Computed values

Task: estimate the DFT (r2SCAN) result for AuIrS<sub>2</sub> [R-3m].
Answer: isochoric heat capacity (50 K) 26.4 J/(mol K), isochoric heat capacity (100 K) 47.6 J/(mol K), isochoric heat capacity (200 K) 75.2 J/(mol K), isochoric heat capacity (298 K) 86.8 J/(mol K), isochoric heat capacity (600 K) 96.0 J/(mol K) and isochoric heat capacity (1000 K) 98.4 J/(mol K)

Task: estimate the DFT (PBEsol) result for ScGaAl2N4 [Cm].
Answer: lowest optical phonon at the zone centre (negative if imaginary) 171.7 cm⁻¹, mean electronic relative permittivity 5.578, mean linear thermal expansion coefficient at 300 K 3.246 10⁻⁶/K, mean Grüneisen parameter at 300 K 0.716, heat capacity at constant pressure at 300 K 136.16 J/(mol K) and entropy at 298.15 K 111.44 J/(mol K)

Task: estimate the PBEsol+DMFT result for Co<sub>11</sub>Pb<sub>3</sub>Si<sub>2</sub> [P4/mmm].
Answer: electronic heat capacity coefficient γ 249.6 mJ/(mol K²)

Q: What does PBEsol+DMFT give for Ni<sub>9</sub>Al<sub>2</sub>Si [P4/mmm]?
A: The electronic heat capacity coefficient γ is 47.38 mJ/(mol K²).

Task: estimate the PBEsol+DMFT result for VSn [I4/mmm].
Answer: electronic heat capacity coefficient γ 5.258 mJ/(mol K²)

Q: What does r2SCAN+rVV10 give for NaBa2O [Cmme]?
A: The energy above hull is 0.0 meV/atom, the cohesive energy is 3.54 eV/atom, the states at Fermi level is 0.49 per eV per atom, the unenhanced Sommerfeld coefficient is 4.64 mJ/(mol K²) and the density is 2.93 g/cm³.

Task: estimate the DFT (r2SCAN) result for Ba<sub>3</sub>Sr<sub>3</sub>Ca [P6<sub>3</sub>/m].
Answer: energy above hull 0.0 meV/atom, cohesive energy 1.98 eV/atom, states at Fermi level 0.36 per eV per atom, unenhanced Sommerfeld coefficient 6.02 mJ/(mol K²) and density 2.91 g/cm³

Task: estimate the DFT (r2SCAN) result for U<sub>2</sub>Co<sub>3</sub>Al [P6<sub>3</sub>/mmc].
Answer: energy above hull 51 meV/atom, cohesive energy 5.00 eV/atom, states at Fermi level 1.01 per eV per atom, unenhanced Sommerfeld coefficient 14.34 mJ/(mol K²), density 12.91 g/cm³ and formation energy with spin-orbit coupling -0.255 eV/atom
In experiments on U2Co3Al (P63/mmc), the density is 12.97 g/cm³ (MgZn2 type, X-ray density).

Q: What does DFT (r2SCAN) give for CaMgF<sub>4</sub> [C2/c]?
A: The vibrational entropy (50 K) is 4.8 J/(mol K), the vibrational entropy (100 K) is 27.0 J/(mol K), the vibrational entropy (200 K) is 82.2 J/(mol K), the vibrational entropy (298 K) is 128.4 J/(mol K), the vibrational entropy (600 K) is 223.2 J/(mol K) and the vibrational entropy (1000 K) is 297.6 J/(mol K).

Task: estimate the DFT (r2SCAN) result for Mg<sub>14</sub>AlSb [P-6m2].
Answer: energy above hull 59 meV/atom, cohesive energy 1.90 eV/atom, states at Fermi level 0.34 per eV per atom, unenhanced Sommerfeld coefficient 13.0 mJ/(mol K²), density 2.30 g/cm³ and formation energy with spin-orbit coupling -0.024 eV/atom

Q: What does DFT (r2SCAN) give for monoclinic Li2SnO3 [C2/c]?
A: The isochoric heat capacity (50 K) is 12.6 J/(mol K), the isochoric heat capacity (100 K) is 42.6 J/(mol K), the isochoric heat capacity (200 K) is 91.2 J/(mol K), the isochoric heat capacity (298 K) is 116.4 J/(mol K), the isochoric heat capacity (600 K) is 139.8 J/(mol K) and the isochoric heat capacity (1000 K) is 145.8 J/(mol K).

Q: What does DFT (r2SCAN) give for PdAuZn<sub>4</sub> [C2/m]?
A: The energy above hull is 31 meV/atom, the cohesive energy is 2.53 eV/atom, the states at Fermi level is 0.25 per eV per atom, the unenhanced Sommerfeld coefficient is 3.60 mJ/(mol K²), the density is 10.77 g/cm³ and the formation energy with spin-orbit coupling is -0.301 eV/atom.

Q: What does DFT (r2SCAN) give for RhIrZn<sub>2</sub> [Fm-3m]?
A: The energy above hull is 37 meV/atom, the cohesive energy is 4.18 eV/atom, the states at Fermi level is 0.58 per eV per atom, the unenhanced Sommerfeld coefficient is 5.44 mJ/(mol K²), the density is 13.18 g/cm³ and the formation energy with spin-orbit coupling is -0.301 eV/atom.

Q: What does DFT (r2SCAN) give for Pr<sub>3</sub>Pd<sub>6</sub>Sb<sub>5</sub> [Pmmn] (remark: 4f levels left out)?
A: The energy above hull is 0.0 meV/atom, the states at Fermi level is 0.43 per eV per atom, the unenhanced Sommerfeld coefficient is 14.1 mJ/(mol K²), the density is 8.98 g/cm³ and the formation energy with spin-orbit coupling is -0.949 eV/atom.

Task: estimate the PBEsol+DMFT result for Ir<sub>5</sub>Ru<sub>7</sub> [P3m1].
Answer: electronic heat capacity coefficient γ 27.64 mJ/(mol K²)

Task: estimate the r2SCAN+rVV10 result for glassy Si<sub>28.2</sub>Al<sub>5.1</sub>B<sub>2.9</sub>O<sub>54.9</sub>N<sub>8.9</sub> (remark: a learned potential made the glass).
Answer: vibrational entropy at 300 K 1.59 k_B per atom and zero-point energy 106 meV/atom

Q: What does r2SCAN+rVV10 give for La<sub>3</sub>RuSb [Pnma]?
A: The energy above hull is 0.0 meV/atom, the cohesive energy is 5.25 eV/atom, the states at Fermi level is 0.62 per eV per atom, the unenhanced Sommerfeld coefficient is 7.35 mJ/(mol K²), the density is 7.09 g/cm³ and the formation energy with spin-orbit coupling is -0.816 eV/atom.

Task: estimate the DFT (r2SCAN) result for V5Ni4P4 [I4/m].
Answer: energy above hull 0.0 meV/atom, cohesive energy 5.08 eV/atom, states at Fermi level 0.58 per eV per atom, unenhanced Sommerfeld coefficient 17.8 mJ/(mol K²) and density 6.74 g/cm³

Q: What does DFT (r2SCAN) give for Hf<sub>3</sub>Zr<sub>2</sub>Ga<sub>3</sub> [P6<sub>3</sub>/mcm]?
A: The energy above hull is 20 meV/atom, the cohesive energy is 5.40 eV/atom, the states at Fermi level is 0.61 per eV per atom, the unenhanced Sommerfeld coefficient is 11.44 mJ/(mol K²), the density is 9.69 g/cm³ and the formation energy with spin-orbit coupling is -0.528 eV/atom.

Q: What does DFT (r2SCAN) give for co-substituted Au<sub>5</sub>Sn (Cu on 2/20 Au sites, Al on 1/4 Sn sites)?
A: The volume change on forming from the elements is -2.90 %, the heat of formation is -0.0610 eV/atom and the energy above competing phases is 0.040 eV/atom.

Q: What does r2SCAN+rVV10 give for Rb<sub>2</sub>Hg<sub>2</sub>PdBr<sub>8</sub> [C2/m]?
A: The vibrational entropy (50 K) is 168 J/(mol K), the vibrational entropy (100 K) is 332 J/(mol K), the vibrational entropy (200 K) is 533 J/(mol K), the vibrational entropy (298 K) is 658 J/(mol K), the vibrational entropy (600 K) is 881 J/(mol K) and the vibrational entropy (1000 K) is 1046 J/(mol K).

Q: What does DFT (r2SCAN) give for Zr<sub>4</sub>ON [C2/c]?
A: The energy above hull is 127 meV/atom, the cohesive energy is 6.62 eV/atom, the states at Fermi level is 0.64 per eV per atom, the unenhanced Sommerfeld coefficient is 9.00 mJ/(mol K²) and the density is 6.78 g/cm³.

Q: What does PBEsol+DMFT give for FeB [Cmcm] (+1% uniaxial deformation along [010])?
A: The electronic heat capacity coefficient γ is 23.06 mJ/(mol K²).
Experiment gives unstrained FeB (Pnma) a Sommerfeld coefficient of 10.33 mJ/(mol K²).

Task: estimate the DFT (r2SCAN) result for RuPdP [F-43m].
Answer: lowest optical phonon at the zone centre (negative if imaginary) 237.3 cm⁻¹, mean linear thermal expansion coefficient at 300 K 8.219 10⁻⁶/K, mean Grüneisen parameter at 300 K 2.111, heat capacity at constant pressure at 300 K 69.36 J/(mol K) and entropy at 298.15 K 81.69 J/(mol K)